First-principles data

* tetragonal Al2InBN4 in P-42m, -1% uniaxial strain along [001]: PBEsol lattice parameter a 4.388 Å, cell length c 4.227 Å, density 4.808 g/cm^3, mean nearest-neighbour (NN) spacing 1.768 Å, min. B–1NN distance 1.647 Å, first-shell B bond distance (max.) 1.647 Å
* Zr6CoSb2 in P-62m: PBEsol ρ(300 K) 49 μΩ-cm
* orthorhombic NiCr3Zr2 in Cmcm: r2SCAN+rVV10 density 6.98 g/cm^3, E_compound − E_competing phases 133 meV atom⁻¹, cohesive energy (E_coh) 4.71 eV per atom, density of states at the Fermi level 0.73 per eV per atom
* rhombohedral LiHCl2 in R-3m: time-dependent LDA TDDFT principal electron energy-loss peak position 19.4 eV